First-principles data

Mo$_{4}$S$_{5}$Se$_{3}$ [No. 156] / GFN1-xTB (tight binding) (remark: doubtful: it relaxed to a cell whose proportions differ from the given one's by over 8%) / unit cell volume 224.6 Å³ / number of formula units Z 1
Cd$_{2}$Hg$_{2}$ZnS$_{5}$ [No. 160] / PET-MAD-S 1.6 (machine-learned potential) / unit cell volume (hexagonal axes, 30 atoms) 733.4 Å³ / volume per atom 24.45 Å³
WPt [No. 51] / r2SCAN+rVV10 / unit cell volume (Z = 2) 60.48 Å³
Ag$_{2}$HgGeS$_{2}$Te$_{2}$ [No. 5] / PBEsol / unit cell volume (Z = 2) 420.1 Å³
La3ScS4 [Cmmm] / r2SCAN / unit cell volume 377.4 Å³ / number of formula units Z 2
SnReS$_{2}$Se$_{2}$ [No. 156] / PBE+D3(BJ) / unit cell volume (6 atoms) 125.3 Å³ / volume per atom 20.89 Å³
TaPt2Ni [I4/mmm] / PBEsol / unit cell volume (Z = 2) 114.3 Å³
Li$_{2}$TaVSe$_{4}$ [No. 187] / r2SCAN / unit cell volume 143.6 Å³ / number of formula units Z 1
Zr$_{4}$Fe$_{2}$As$_{3}$ [No. 38] / PBEsol / unit cell volume 295.7 Å³ / number of formula units Z 2
Na4Cu3FeO8 [R-3m] / r2SCAN+U / unit cell volume (hexagonal axes) 489.1 Å³ / number of atoms in the cell 48
Zr4InAl [P-6m2] / PET-OMat-S (machine-learned potential) / unit cell volume 129.7 Å³ / number of atoms in the cell 6
Hf$_{3}$W$_{2}$ [No. 166] / PBEsol / unit cell volume (hexagonal axes) 282.0 Å³ / number of formula units Z 3 / volume per atom 18.80 Å³
VNiGe [No. 187] / r2SCAN / unit cell volume 37.95 Å³ / number of atoms in the cell 3 / volume per atom 12.65 Å³
SrAgO$_{2}$ [No. 123] / LDA+U / unit cell volume 55.93 Å³ / number of atoms in the cell 4
La$_{2}$FeCoSi$_{2}$ [No. 115] / PET-OMat-S (machine-learned potential) / unit cell volume 119.4 Å³ / number of formula units Z 1 / volume per atom 19.89 Å³
Y2ZrN3 [P-3m1] / r2SCAN / unit cell volume (6 atoms) 81.66 Å³
FeRhPdMn [No. 119] / r2SCAN (remark: doubtful: it relaxed to a cell whose proportions differ from the given one's by over 8%) / unit cell volume (Z = 2) 111.9 Å³
AlB2-type niobium diboride [No. 191] / PET-OMAD-S (machine-learned potential) / unit cell volume (Z = 1) 27.33 Å³
HgPtO$_{2}$ [No. 12] / r2SCAN+rVV10 / unit cell volume (Z = 2) 116.7 Å³
β-quartz silicon dioxide / PBE / unit cell volume 126.2 Å³ / number of formula units Z 3 / volume per atom 14.02 Å³
TaNb4Fe [C2/m] / PBEsol / unit cell volume (12 atoms) 195.7 Å³
NaLuO2 [R-3m] / r2SCAN / unit cell volume (hexagonal axes, Z = 3) 156.6 Å³
Cu2HgIn2Se3S2 [Cm] / HSE06 / unit cell volume (20 atoms) 486.3 Å³ / volume per atom 24.31 Å³
Ti$_{5}$W [No. 65] / r2SCAN / unit cell volume (Z = 2) 203.9 Å³
CsSnFBr$_{2}$ [No. 11] / r2SCAN / unit cell volume 319.2 Å³ / number of formula units Z 2 / volume per atom 31.92 Å³
HfTa2WC4 [R3m] / PBEsol / unit cell volume (hexagonal axes, Z = 6) 528.7 Å³ / volume per atom 11.01 Å³
GaAl4P4As [Cm] / HSE06 / unit cell volume 418.0 Å³ / number of atoms in the cell 20 / volume per atom 20.90 Å³
Mg$_{2}$GePbP$_{4}$ [No. 82] / PBEsol / unit cell volume 384.6 Å³ / number of formula units Z 2
Rb$_{3}$NbO$_{8}$ [No. 121] / PBE / unit cell volume (Z = 2) 426.3 Å³ / volume per atom 17.76 Å³
cubic dititanium carbide / SevenNet-0 (machine-learned potential) / unit cell volume 643.7 Å³ / number of formula units Z 16
Ni$_{3}$PtPd$_{8}$Tl$_{4}$ [No. 139] / MACE-MPA-0 (machine-learned potential) / unit cell volume (Z = 2) 527.4 Å³
HfTiZn [P4/nmm] / r2SCAN+SOC / unit cell volume 106.6 Å³ / number of formula units Z 2 / volume per atom 17.77 Å³